Computed values

r2SCAN+rVV10 with HSE06 band edges run on fluorite CaF₂(110)/orthorhombic CaTiO₃(001) junction finished: valence band discontinuity ΔE_v (positive if higher in the film) = -2.15 eV, conduction band discontinuity ΔE_c (positive if higher in the film) = 3.42 eV
r2SCAN+U+rVV10 run on Hg₃MoTe₂F₆ (C2/m, No. 12) finished: 5d-projected electron count per Hg site in the occupied bands = 9.9, band center ε_5d − E_VBM of occupied Hg states = -6.58 eV, 4d-projected electron count per Mo site in the occupied bands = 3.4, band center ε_4d − E_VBM of occupied Mo states = -3.83 eV, 5s-projected electron count per Te site in the occupied bands = 1.9, band center ε_5s − E_VBM of occupied Te states = -11.35 eV
r2SCAN+rVV10 run on BiSb₃S₆ (P2₁/m, No. 11), neutral S vacancy, 2e site (0.78, 0.25, 0.78), under S-rich conditions finished: ΔE_f without atomic relaxation = 1.88 eV, total moment difference (final − initial) = 0.0 Bohr magnetons
HSE06 with spin–orbit coupling run on Bi3ScSe6 (P21/m), electrons finished: Seebeck coefficient S at T = 600 K and doping concentration 1e+18 cm⁻³ = -500 μV K⁻¹, Seebeck coefficient S at T = 600 K and doping concentration 1e+19 cm⁻³ = -357 μV K⁻¹, Seebeck coefficient S at T = 600 K and doping concentration 1e+20 cm⁻³ = -168 μV K⁻¹, Seebeck coefficient S at T = 600 K and doping concentration 1e+21 cm⁻³ = -8 μV K⁻¹
HSE06 run on Rb2La2TiS6 (C2/m) finished: calculated electronic band gap = 2.5 eV
r2SCAN run on MgTiCu₄Zn₂ (P4/mmm, No. 123) finished: compression modulus = 118 GPa
r2SCAN run on Tl₂CuNiF₆ (P4/mmm, No. 123) (remark: not the ground state) finished: DOS within ~0.4 eV of E_F = 0.156 states/eV per atom, spin polarisation near the Fermi level = -96.30 %, maximum spin magnetic moment on a single atom = 1.784 Bohr magnetons
optB86b-vdW run on Ru3Al2Si (Cmmm), +3% biaxial strain in the (100) plane finished: DOS within ~0.2 eV of E_F = 0.610 states/eV per atom